First-principles data

compound & symmetry & theory & result \\
\hline
BaSrHf2O6 & I-42m & r2SCAN meta-GGA & V$_{zz}$(Ba) -5.31 ×10²¹ V/m²; Ba-site field-gradient asymmetry parameter 0.00; Ba quadrupolar coupling constant C$_{Q}$ (absolute value) 30.3 MHz; position of the highest-frequency peak in the barium NQR spectrum 15.2 MHz; V$_{zz}$(Sr) -4.10 ×10²¹ V/m²; Sr-site field-gradient asymmetry parameter 0.00 \\
CaCu2Al9 & I41/amd & r2SCAN meta-GGA & V$_{zz}$(Ca) -0.25 ×10²¹ V/m²; Ca-site field-gradient asymmetry parameter 0.00; Ca quadrupolar coupling constant C$_{Q}$ (absolute value) 0.242 MHz; position of the highest-frequency peak in the calcium NQR spectrum 0.052 MHz; V$_{zz}$(Cu) -0.46 ×10²¹ V/m²; Cu-site field-gradient asymmetry parameter 0.94 \\
Cr$_{4}$WTi & F$\bar{4}$3m & r2SCAN meta-GGA & V$_{zz}$(Ti) 0.00 ×10²¹ V/m²; V$_{zz}$(W) 0.00 ×10²¹ V/m²; V$_{zz}$(Cr) -2.06 ×10²¹ V/m²; Cr-site field-gradient asymmetry parameter 0.00; Cr quadrupolar coupling constant C$_{Q}$ (absolute value) 7.48 MHz; position of the highest-frequency peak in the chromium NQR spectrum 3.74 MHz \\
ordered Hg$_{0.5}$Zn$_{0.5}$O & Pna2$_{1}$ & r2SCAN meta-GGA & V$_{zz}$(Zn) -3.21 ×10²¹ V/m²; Zn-site field-gradient asymmetry parameter 0.54; Zn quadrupolar coupling constant C$_{Q}$ (absolute value) 9.48 MHz; position of the highest-frequency peak in the zinc NQR spectrum 2.71 MHz \\
Ga$_{2}$Ni$_{5}$Mg & I4/mmm & r2SCAN meta-GGA & V$_{zz}$(Mg) 0.43 ×10²¹ V/m²; Mg-site field-gradient asymmetry parameter 0.00; Mg quadrupolar coupling constant C$_{Q}$ (absolute value) 2.06 MHz; position of the highest-frequency peak in the magnesium NQR spectrum 0.619 MHz; V$_{zz}$(Ga) -1.83 ×10²¹ V/m²; Ga-site field-gradient asymmetry parameter 0.00 \\
OsGdLi$_{4}$O$_{6}$ & C2 & r2SCAN meta-GGA & V$_{zz}$(Gd) 14.4 ×10²¹ V/m²; Gd-site field-gradient asymmetry parameter 0.11; Gd quadrupolar coupling constant C$_{Q}$ (absolute value) 441 MHz; position of the highest-frequency peak in the gadolinium NQR spectrum 221 MHz \\
Mn$_{2}$LaP$_{2}$ & I4/mmm & r2SCAN meta-GGA & V$_{zz}$(La) 0.47 ×10²¹ V/m²; La-site field-gradient asymmetry parameter 0.00; La quadrupolar coupling constant C$_{Q}$ (absolute value) 2.34 MHz; position of the highest-frequency peak in the lanthanum NQR spectrum 0.502 MHz; V$_{zz}$(Mn) 2.21 ×10²¹ V/m²; Mn-site field-gradient asymmetry parameter 0.00 \\
Ti8NiAg3 & P4/mmm & r2SCAN meta-GGA & V$_{zz}$(Ni) -1.75 ×10²¹ V/m²; Ni-site field-gradient asymmetry parameter 0.00; Ni quadrupolar coupling constant C$_{Q}$ (absolute value) 6.87 MHz; position of the highest-frequency peak in the nickel NQR spectrum 3.43 MHz \\
PuAgRbSeS$_{2}$ & P2$_{1}$/m & r2SCAN+rVV10 & V$_{zz}$(Rb) -1.52 ×10²¹ V/m²; Rb-site field-gradient asymmetry parameter 0.93; Rb quadrupolar coupling constant C$_{Q}$ (absolute value) 4.91 MHz; position of the highest-frequency peak in the rubidium NQR spectrum 2.79 MHz; V$_{zz}$(Ag) -0.67 ×10²¹ V/m²; Ag-site field-gradient asymmetry parameter 0.74 \\
Sn$_{6}$Fe$_{4}$Ca & I$\bar{4}$2m & r2SCAN meta-GGA & V$_{zz}$(Ca) 1.67 ×10²¹ V/m²; Ca-site field-gradient asymmetry parameter 0.19; Ca quadrupolar coupling constant C$_{Q}$ (absolute value) 1.65 MHz; position of the highest-frequency peak in the calcium NQR spectrum 0.352 MHz; V$_{zz}$(Fe) -3.89 ×10²¹ V/m²; Fe-site field-gradient asymmetry parameter 0.47 \\
OsMgSrO$_{6}$ & P312 & r2SCAN meta-GGA & V$_{zz}$(Sr) -1.99 ×10²¹ V/m²; Sr-site field-gradient asymmetry parameter 0.00; Sr quadrupolar coupling constant C$_{Q}$ (absolute value) 14.7 MHz; position of the highest-frequency peak in the strontium NQR spectrum 2.45 MHz; V$_{zz}$(Mg) 0.094 ×10²¹ V/m²; Mg-site field-gradient asymmetry parameter 0.00 \\
Cu$_{2}$MgNd$_{2}$ & P4/mbm & r2SCAN meta-GGA & V$_{zz}$(Mg) 0.83 ×10²¹ V/m²; Mg-site field-gradient asymmetry parameter 0.00; Mg quadrupolar coupling constant C$_{Q}$ (absolute value) 3.98 MHz; position of the highest-frequency peak in the magnesium NQR spectrum 1.19 MHz; V$_{zz}$(Cu) 4.46 ×10²¹ V/m²; Cu-site field-gradient asymmetry parameter 0.43 \\
CeB$_{2}$C$_{2}$ & P4/mbm & r2SCAN meta-GGA & V$_{zz}$(B) 1.42 ×10²¹ V/m²; B-site field-gradient asymmetry parameter 0.21; B quadrupolar coupling constant C$_{Q}$ (absolute value) 1.39 MHz; position of the highest-frequency peak in the boron NQR spectrum 0.700 MHz; V$_{zz}$(C) 1.89 ×10²¹ V/m²; C-site field-gradient asymmetry parameter 0.09 \\
RhMnCuSe$_{4}$ & Imma & r2SCAN meta-GGA & V$_{zz}$(Cu) -0.16 ×10²¹ V/m²; Cu-site field-gradient asymmetry parameter 0.88; Cu quadrupolar coupling constant C$_{Q}$ (absolute value) 0.832 MHz; position of the highest-frequency peak in the copper NQR spectrum 0.466 MHz; V$_{zz}$(Mn) 0.64 ×10²¹ V/m²; Mn-site field-gradient asymmetry parameter 0.35 \\
CsBaC$_{2}$O$_{6}$ & C2/c & r2SCAN meta-GGA & V$_{zz}$(Cs) 2.66 ×10²¹ V/m²; Cs-site field-gradient asymmetry parameter 0.88; Cs quadrupolar coupling constant C$_{Q}$ (absolute value) 0.220 MHz; position of the highest-frequency peak in the cesium NQR spectrum 0.043 MHz; V$_{zz}$(Ba) 1.34 ×10²¹ V/m²; Ba-site field-gradient asymmetry parameter 0.09 \\
AuRbI$_{6}$ & P$\bar{1}$ & r2SCAN+rVV10 & V$_{zz}$(Rb) -2.95 ×10²¹ V/m²; Rb-site field-gradient asymmetry parameter 0.51; Rb quadrupolar coupling constant C$_{Q}$ (absolute value) 9.53 MHz; position of the highest-frequency peak in the rubidium NQR spectrum 4.97 MHz \\
Pd$_{5}$CoSe$_{12}$ & C2/m & r2SCAN+rVV10 & V$_{zz}$(Co) 1.96 ×10²¹ V/m²; Co-site field-gradient asymmetry parameter 0.02; Co quadrupolar coupling constant C$_{Q}$ (absolute value) 19.9 MHz; position of the highest-frequency peak in the cobalt NQR spectrum 4.27 MHz \\